According to r²SCAN+rVV10 with HSE06 band edges, a Zn(0001) coating on ZnAl₂O₄(001) has an n-type Schottky barrier height of 2.50 eV.
According to r²SCAN with HSE06 band edges, Sr on CdS(10-10) (remark: this method failed a lab check: a barrier's change between two contacts on one III–V crystal; this method failed a lab check: a barrier's change between two nitrides or other such compounds on Si or Ge) has an n-type Schottky barrier height of -0.0942 eV and a p-type Schottky barrier height of 2.26 eV.
At the r²SCAN with HSE06 band edges level, the PtSi/In₂AsP(001) metal-semiconductor junction (remark: this method failed a lab check: a barrier's change between two contacts on one III–V crystal; this method failed a lab check: a barrier's change between two nitrides or other such compounds on Si or Ge) shows an n-type Schottky barrier height of 0.0601 eV and a p-type Schottky barrier height of 0.691 eV.
At the r²SCAN+rVV10 with HSE06 band edges level, a hexagonal Ti₂AlC(0001)/trigonal La₂O₂S(0001) stack (remark: this method failed a lab check: a barrier's change between two metals on one substrate) shows an n-type Schottky barrier height of 0.505 eV and a p-type Schottky barrier height of 3.58 eV.